Calculated properties

Compound, Symmetry, Theory, Result
V4Ge2N, #55, r²SCAN, energy above the convex hull 35 meV per atom; cohesion energy 5.13 eV atom⁻¹; density of states at the Fermi level 0.49 per eV per atom; bare linear specific-heat coefficient γb 8.05 mJ/(mol K²); crystal density 6.80 g/cm3
Mg2Ni2H5, P4/mmm, r²SCAN, energy above the convex hull 38 meV per atom; cohesion energy 2.92 eV atom⁻¹; density of states at the Fermi level 0.13 per eV per atom; bare linear specific-heat coefficient γb 2.70 mJ/(mol K²); crystal density 4.02 g/cm3
V3Co4Zn, P4/mmm, r²SCAN, energy above the convex hull 44 meV per atom; cohesion energy 4.41 eV atom⁻¹; density of states at the Fermi level 0.67 per eV per atom; bare linear specific-heat coefficient γb 12.64 mJ/(mol K²); crystal density 7.96 g/cm3
Na2Cu2CrTe4, #12, r²SCAN, energy above the convex hull 28 meV per atom; cohesion energy 3.04 eV atom⁻¹; density of states at the Fermi level 0.28 per eV per atom; bare linear specific-heat coefficient γb 5.94 mJ/(mol K²); crystal density 5.52 g/cm3; ΔEf with SOC -0.541 eV atom⁻¹
ScNi4Cd, #216, r²SCAN, energy above the convex hull 0.0 meV per atom; cohesion energy 4.30 eV atom⁻¹; density of states at the Fermi level 0.62 per eV per atom; bare linear specific-heat coefficient γb 8.82 mJ/(mol K²); crystal density 8.23 g/cm3
Ca2Ir3Ge4, #64, r²SCAN, energy above the convex hull 92 meV per atom; cohesion energy 5.18 eV atom⁻¹; density of states at the Fermi level 0.57 per eV per atom; bare linear specific-heat coefficient γb 12.15 mJ/(mol K²); crystal density 9.96 g/cm3; ΔEf with SOC -0.606 eV atom⁻¹
Mg6ZnBi, #38, r²SCAN, energy above the convex hull 125 meV per atom; cohesion energy 1.76 eV atom⁻¹; density of states at the Fermi level 0.40 per eV per atom; bare linear specific-heat coefficient γb 7.60 mJ/(mol K²); crystal density 3.91 g/cm3; ΔEf with SOC 0.002 eV atom⁻¹
FrHgSn, #8, r²SCAN, energy above the convex hull 34 meV per atom; density of states at the Fermi level 0.32 per eV per atom; bare linear specific-heat coefficient γb 2.22 mJ/(mol K²); crystal density 7.43 g/cm3; ΔEf with SOC -0.265 eV atom⁻¹
Ag6GaSb, #123, r²SCAN, energy above the convex hull 98 meV per atom; cohesion energy 2.79 eV atom⁻¹; density of states at the Fermi level 0.29 per eV per atom; bare linear specific-heat coefficient γb 5.44 mJ/(mol K²); crystal density 9.59 g/cm3; ΔEf with SOC 0.041 eV atom⁻¹
Ba2Zn3Sn4Ge, #115, r²SCAN, energy above the convex hull 34 meV per atom; cohesion energy 2.96 eV atom⁻¹; density of states at the Fermi level 0.26 per eV per atom; bare linear specific-heat coefficient γb 6.2 mJ/(mol K²); crystal density 6.45 g/cm3; ΔEf with SOC -0.422 eV atom⁻¹
Sc2Ir2Ga3, #12, r²SCAN, energy above the convex hull 35 meV per atom; cohesion energy 5.25 eV atom⁻¹; density of states at the Fermi level 0.46 per eV per atom; bare linear specific-heat coefficient γb 7.56 mJ/(mol K²); crystal density 9.56 g/cm3; ΔEf with SOC -0.837 eV atom⁻¹
SrPt2ZnGa, #119, r²SCAN, energy above the convex hull 28 meV per atom; cohesion energy 4.32 eV atom⁻¹; density of states at the Fermi level 0.40 per eV per atom; bare linear specific-heat coefficient γb 4.75 mJ/(mol K²); crystal density 10.23 g/cm3; ΔEf with SOC -0.800 eV atom⁻¹
Sr6Ag3Au, #11, r²SCAN, energy above the convex hull 58 meV per atom; cohesion energy 2.58 eV atom⁻¹; density of states at the Fermi level 0.75 per eV per atom; bare linear specific-heat coefficient γb 17.6 mJ/(mol K²); crystal density 4.73 g/cm3; ΔEf with SOC -0.297 eV atom⁻¹
Sr2LaAu2, #127, r²SCAN, energy above the convex hull 69 meV per atom; cohesion energy 3.52 eV atom⁻¹; density of states at the Fermi level 0.89 per eV per atom; bare linear specific-heat coefficient γb 10.50 mJ/(mol K²); crystal density 7.52 g/cm3; ΔEf with SOC -0.656 eV atom⁻¹
Mn4Co5Zn, P4/mmm, r²SCAN, energy above the convex hull 97 meV per atom; cohesion energy 3.87 eV atom⁻¹; density of states at the Fermi level 0.76 per eV per atom; bare linear specific-heat coefficient γb 18.0 mJ/(mol K²); crystal density 8.37 g/cm3
Hf3TaMn3Fe5, P3m1, r²SCAN, energy above the convex hull 61 meV per atom; cohesion energy 5.15 eV atom⁻¹; density of states at the Fermi level 0.50 per eV per atom; bare linear specific-heat coefficient γb 14.2 mJ/(mol K²); crystal density 11.14 g/cm3; ΔEf with SOC -0.149 eV atom⁻¹
Ag2Au7, #162, r²SCAN, energy above the convex hull 12 meV per atom; cohesion energy 3.34 eV atom⁻¹; density of states at the Fermi level 0.26 per eV per atom; bare linear specific-heat coefficient γb 5.49 mJ/(mol K²); crystal density 16.85 g/cm3; ΔEf with SOC -0.039 eV atom⁻¹
Pt2AlSi, #99, r²SCAN, energy above the convex hull 102 meV per atom; cohesion energy 5.72 eV atom⁻¹; density of states at the Fermi level 0.31 per eV per atom; bare linear specific-heat coefficient γb 2.96 mJ/(mol K²); crystal density 12.54 g/cm3; ΔEf with SOC -0.777 eV atom⁻¹
Ba2AuZn6Ga, C2/m, r²SCAN, energy above the convex hull 99 meV per atom; cohesion energy 2.21 eV atom⁻¹; density of states at the Fermi level 0.40 per eV per atom; bare linear specific-heat coefficient γb 9.3 mJ/(mol K²); crystal density 6.81 g/cm3; ΔEf with SOC -0.304 eV atom⁻¹
Sc5CrRu6, #71, r²SCAN, energy above the convex hull 26 meV per atom; cohesion energy 5.56 eV atom⁻¹; density of states at the Fermi level 0.60 per eV per atom; bare linear specific-heat coefficient γb 17.0 mJ/(mol K²); crystal density 7.79 g/cm3
Ca2Rh3ZnGa4, P-4m2, r²SCAN, energy above the convex hull 57 meV per atom; cohesion energy 3.97 eV atom⁻¹; density of states at the Fermi level 0.49 per eV per atom; bare linear specific-heat coefficient γb 11.5 mJ/(mol K²); crystal density 6.73 g/cm3
Sr2CuGe, P21/m, r²SCAN, energy above the convex hull 95 meV per atom; cohesion energy 3.23 eV atom⁻¹; density of states at the Fermi level 0.42 per eV per atom; bare linear specific-heat coefficient γb 3.96 mJ/(mol K²); crystal density 4.43 g/cm3
Ba3Co4Ge4, #217, r²SCAN, energy above the convex hull 222 meV per atom; cohesion energy 3.90 eV atom⁻¹; density of states at the Fermi level 0.45 per eV per atom; bare linear specific-heat coefficient γb 11.7 mJ/(mol K²); crystal density 6.66 g/cm3
TiFeNiZn, #216, r²SCAN, energy above the convex hull 109 meV per atom; cohesion energy 4.06 eV atom⁻¹; density of states at the Fermi level 0.61 per eV per atom; bare linear specific-heat coefficient γb 5.72 mJ/(mol K²); crystal density 7.54 g/cm3
CaLaPt10Sb2, #148, r²SCAN, energy above the convex hull 25 meV per atom; cohesion energy 5.54 eV atom⁻¹; density of states at the Fermi level 0.67 per eV per atom; bare linear specific-heat coefficient γb 22.1 mJ/(mol K²); crystal density 15.15 g/cm3; ΔEf with SOC -0.654 eV atom⁻¹
YbRhIn5, #123, r²SCAN, energy above the convex hull 0.0 meV per atom; cohesion energy 3.30 eV atom⁻¹; density of states at the Fermi level 0.37 per eV per atom; bare linear specific-heat coefficient γb 6.16 mJ/(mol K²); crystal density 8.87 g/cm3; ΔEf with SOC -0.521 eV atom⁻¹
Ag4TeS4, I4/m, r²SCAN, energy above the convex hull 91 meV per atom; cohesion energy 2.85 eV atom⁻¹; density of states at the Fermi level 0.55 per eV per atom; bare linear specific-heat coefficient γb 11.79 mJ/(mol K²); crystal density 5.34 g/cm3; ΔEf with SOC -0.007 eV atom⁻¹
Ba4PdBi, #15, r²SCAN, energy above the convex hull 81 meV per atom; cohesion energy 3.08 eV atom⁻¹; density of states at the Fermi level 0.65 per eV per atom; bare linear specific-heat coefficient γb 9.18 mJ/(mol K²); crystal density 5.03 g/cm3; ΔEf with SOC -0.649 eV atom⁻¹
Pd12Ag3Sb, #123, r²SCAN, energy above the convex hull 27 meV per atom; cohesion energy 3.89 eV atom⁻¹; density of states at the Fermi level 0.97 per eV per atom; bare linear specific-heat coefficient γb 36.6 mJ/(mol K²); crystal density 11.44 g/cm3; ΔEf with SOC -0.120 eV atom⁻¹
MnPd2Au, #123, r²SCAN, energy above the convex hull 0.0 meV per atom; cohesion energy 4.12 eV atom⁻¹; density of states at the Fermi level 0.31 per eV per atom; bare linear specific-heat coefficient γb 2.92 mJ/(mol K²); crystal density 12.47 g/cm3; ΔEf with SOC -0.416 eV atom⁻¹
Pt5B2, C2/c, r²SCAN, energy above the convex hull 72 meV per atom; cohesion energy 6.01 eV atom⁻¹; density of states at the Fermi level 0.31 per eV per atom; bare linear specific-heat coefficient γb 5.11 mJ/(mol K²); crystal density 18.25 g/cm3; ΔEf with SOC -0.152 eV atom⁻¹
DyNi2Ge2, #139, r²SCAN, energy above the convex hull 0.0 meV per atom; density of states at the Fermi level 0.61 per eV per atom; bare linear specific-heat coefficient γb 7.20 mJ/(mol K²); crystal density 8.93 g/cm3